## Hg₂CuSe₃ (Cc, no. 9)
r²SCAN results
cell volume: 621.8 Å³
number of atoms in the cell: 24

## Hf3W3Bi2 (R32)
PET-OMAD-S (machine-learned potential) results
cell volume (hexagonal axes): 458.4 Å³
number of atoms in the cell: 24

## MnS (P6₃/mmc, no. 194)
PBEsol results
remark: doubtful
cell volume: 55.12 Å³
number of formula units Z: 2

## LaBiO4 (I41/a)
SevenNet-l3i5 (machine-learned potential) results
cell volume (24 atoms): 367.3 Å³

## ideal β-cristobalite GeO₂
r²SCAN results
cell volume: 498.6 Å³
number of atoms in the cell: 24

## GeTaWS₇ (Pm, no. 6)
r2SCAN+rVV10 results
cell volume: 848.4 Å³
number of atoms in the cell: 40

## LiN3 (R-3m)
HSE06 results
cell volume (hexagonal axes, Z = 3): 134.4 Å³

## Sn₂CdPbSe₄ (Cccm, no. 66)
PET-MAD-S 1.6 (machine-learned potential) results
cell volume: 859.1 Å³
number of formula units Z: 4

## Mg2Hg2Te3I2 (P-3m1)
r2SCAN+rVV10 results
cell volume (9 atoms): 295.7 Å³
volume per atom: 32.85 Å³

## Ag₂Pt₃Pd₃ (C2/m, no. 12)
r²SCAN results
cell volume (16 atoms): 247.9 Å³

## Ag₂LaSr (Fm3̄m, no. 225)
r²SCAN results
cell volume (Z = 4): 451.7 Å³
volume per atom: 28.23 Å³

## WTiN₂ (I4₁/amd, no. 141)
MS1 results
cell volume (16 atoms): 157.1 Å³
volume per atom: 9.820 Å³

## NbP (I4₁md, no. 109)
SCAN results
cell volume (Z = 4): 126.7 Å³

## Np₂CrCs₂S₆ (C2/m, no. 12)
r2SCAN+rVV10 results
cell volume: 643.1 Å³
number of atoms in the cell: 22

## Ga5N2AsSb2 (Cm)
PBEsol results
cell volume: 383.6 Å³
number of formula units Z: 2

## ZnMg₃O₄ (R3̄m, no. 166)
PET-MAD-S 1.6 (machine-learned potential) results
cell volume (hexagonal axes, 24 atoms): 225.8 Å³